With r2SCAN+rVV10, we obtain for K2HgAuCl6 [No. 12] a ⟨μ_spin(Au)⟩ including induced moments of 1 μB.

With r2SCAN+U+rVV10, we obtain for Cs3NaMnCl6 [No. 167] a ⟨μ_spin(Mn)⟩ including induced moments of 5 μB.

Calculations on Mn2SiF8 [No. 12] with r2SCAN+U yield a ⟨μ_spin(Mn)⟩ including induced moments of 5 μB.

Calculations on inverse spinel NiGa2O4 [No. 74] with r2SCAN+U yield a ⟨μ_spin(Ni)⟩ including induced moments of 2 μB.

Calculations on KReH2Cl8 [P-1] with r2SCAN+rVV10 yield a ⟨μ_spin(Re)⟩ including induced moments of 2 μB.

With r2SCAN+U, we obtain for CuZnSi2O6 [No. 15] a ⟨μ_spin(Cu)⟩ including induced moments of 1 μB.

With r2SCAN meta-GGA, we obtain for A-site-ordered perovskite DyCu3Fe4O12 a ⟨μ_spin(Fe)⟩ including induced moments of 4.63 μB.

Calculations on FeGaTeO6 [P-31c] with r2SCAN+U yield a ⟨μ_spin(Fe)⟩ including induced moments of 5 μB.